triclinic Bi$_4$Nb$_2$O$_{11}$ (space group #2) by r²SCAN => volume of the conventional unit cell (34 atoms) 495.7 Å³
hexagonal LiBaSb (space group #194) by AM05 => conventional cell volume (Z = 2) 187.1 Å³, volume per atom 31.18 Å³